First-principles data

Calculations on a neutral Ni-on-Sn antisite (site 3 of 3) in Sr2PdNi3Sn4 [P-4m2] (30-atom cell, from the pure elements) with PBEsol yield a formation enthalpy of 1.95 eV.
With SevenNet-l3i5 (machine-learned potential), we obtain for the point defect Ga_As⁰ (site 4 of 6) in Ga5In2As6Sb [Imm2] (supercell size: 28 atoms, reference: pure elements) a formation enthalpy of 1.34 eV.
With rVV10, we obtain for a neutral Ti vacancy in Hf2TiTe6 [P-3m1] (36-atom cell, from the pure elements) a formation enthalpy of 3.15 eV.
Calculations on a neutral Pd vacancy in Pd6Ga8Al [R-3] (30-atom cell, from the pure elements) with PET-MAD-S 1.6 (machine-learned potential) yield a formation enthalpy of 1.85 eV.
With PET-MAD-S 1.6 (machine-learned potential), we obtain for the point defect V_La⁰ (20-fold site) in Pt5LaSb [P-1] (supercell size: 42 atoms, reference: pure elements) a formation enthalpy of 6.04 eV.
With r²SCAN, we obtain for the point defect V_Rh⁰ in bowieite (Rh2S3) (Rh-rich growth conditions) a formation enthalpy of 3.42 eV.
With PBEsol, we obtain for the point defect V_S⁰ (site 1 of 3) in ordered Mg0.5Cd0.5S0.75Se0.25 [R3m] (supercell size: 32 atoms, reference: pure elements) a formation enthalpy of 3.51 eV.
With r2SCAN+rVV10, we obtain for the point defect Sn_Te⁰ (next to 2 Hg, 1 Pb and 3 Sn) in HgSn3Pb2Te6 [P-1] (supercell size: 36 atoms, reference: pure elements) (remark: doubtful: it includes the strain energy of another functional's geometry) a formation enthalpy of 0.84 eV.
With r2SCAN+D3(BJ)-ATM+SOC, we obtain for the point defect V_Nb⁰ in NbZrSb [Pnma] (supercell size: 24 atoms, reference: pure elements) (remark: doubtful: it includes the strain energy of another functional's geometry) a formation enthalpy of 1.40 eV.
With r²SCAN, we obtain for the point defect V_Ir⁰ in IrCaO3 [Pnma] (Ir-rich growth conditions) a formation enthalpy of 1.62 eV.
Calculations on the point defect Sc_Y⁰ (site 2 of 2) in Sc4Y2O9 [Cm] (supercell size: 30 atoms, reference: pure elements) with PBEsol yield a formation enthalpy of 0.14 eV.
With r2SCAN+D3(BJ), we obtain for the point defect V_Mo⁰ (next to 2 S, 2 Se and 2 Te) in Mo3S3Se2Te [P1] (supercell size: 36 atoms, reference: pure elements) a formation enthalpy of 5.34 eV.